{"formula": "ordered Hf0.5Ti0.5O2", "sg": "P-1", "case": "niobium-for-titanium substitution", "xc": "HSE06", "remark": "further charges may be stable", "zero-phonon transition energy for hole capture by the q = 0 defect [eV]": 3.89, "Franck–Condon relaxation energy on hole trapping by the 0 charge state [eV]": 0.89, "average phonon energy for hole capture in charge state 0 [meV]": 84, "HR factor S, lower limit (h⁺ capture, charge state 0)": 10.7, "classical hole capture barrier (q = 0) [eV]": 2.52, "PL peak position for radiative hole capture by the 0 charge state [eV]": 3.00}
{"formula": "Zn4B6O13", "sg": "I-43m", "case": "manganese-for-zinc substitution", "xc": "r²SCAN with HSE06 band edges", "E_ZPL (electron capture, initial charge +1) [eV]": 3.85}
{"formula": "In2SrSe4", "sg": "Fddd", "case": "indium vacancy, Wyckoff position 32h (0.09, 0.0, 0.95)", "xc": "r²SCAN+rVV10 with HSE06 band edges", "remark": "further charges may be stable", "E_ZPL (electron capture, initial charge +1) [eV]": 1.29, "reorganisation energy λ for electron capture by a centre of charge +1 [eV]": 1.01}
{"formula": "Ag2BeSiS4", "sg": "I-4", "case": "S vacancy", "xc": "r²SCAN with HSE06 band edges", "remark": "further charges may be stable", "E_ZPL (electron capture, initial charge +2) [eV]": 2.21, "reorganisation energy λ for electron capture by a centre of charge +2 [eV]": 0.77, "⟨ħω⟩ (e⁻ capture, initial q = +2) [meV]": 30, "classical nonradiative multiphonon (NMP) barrier for electron capture in charge state +2 [eV]": 0.67, "PL peak position for radiative electron capture by the +2 charge state [eV]": 1.44, "emission linewidth at 300 K for electron capture by the +2 charge state [eV]": 0.50}
{"formula": "PbBaF6", "sg": "R-3", "case": "fluorine self-interstitial", "xc": "r²SCAN with HSE06 band edges", "E_ZPL (electron capture, initial charge 0) [eV]": 2.82, "reorganisation energy λ for electron capture by a centre of charge 0 [eV]": 2.37}
{"formula": "AlCuBr4", "sg": "P-42c", "case": "copper self-interstitial", "xc": "r²SCAN+rVV10 with HSE06 band edges", "zero-phonon transition energy for hole capture by the q = -1 defect [eV]": 2.49, "Franck–Condon relaxation energy on hole trapping by the -1 charge state [eV]": 0.64, "average phonon energy for hole capture in charge state -1 [meV]": 22, "classical hole capture barrier (q = -1) [eV]": 1.32, "PL peak position for radiative hole capture by the -1 charge state [eV]": 1.84, "spectral width of the emission at T = 300 K (h⁺ capture, initial q = -1) [eV]": 0.44}
{"formula": "Zn3Ag2F8", "sg": "C2/m", "case": "lithium-for-zinc substitution, Wyckoff position 2a (0, 0, 0)", "xc": "r²SCAN with HSE06 band edges", "remark": "further charges may be stable; Its formation energy is below zero at every Fermi level, so either the crystal takes up this defect in bulk, or a competing phase that would limit it isn't listed", "E_ZPL (electron capture, initial charge 0) [eV]": 1.50, "reorganisation energy λ for electron capture by a centre of charge 0 [eV]": 1.26, "⟨ħω⟩ (e⁻ capture, initial q = 0) [meV]": 44, "lower bound on the HR factor for electron capture at charge 0": 28.4, "classical nonradiative multiphonon (NMP) barrier for electron capture in charge state 0 [eV]": 0.01}
{"formula": "3R-WSe2", "case": "selenium vacancy, Wyckoff position 3a (0, 0, 0.25)", "xc": "r²SCAN+rVV10 with HSE06 band edges", "zero-phonon transition energy for hole capture by the q = -1 defect [eV]": 1.10, "Franck–Condon relaxation energy on hole trapping by the -1 charge state [eV]": 0.12, "average phonon energy for hole capture in charge state -1 [meV]": 16, "HR factor S, lower limit (h⁺ capture, charge state -1)": 7.2, "classical hole capture barrier (q = -1) [eV]": 2.05, "PL peak position for radiative hole capture by the -1 charge state [eV]": 0.98}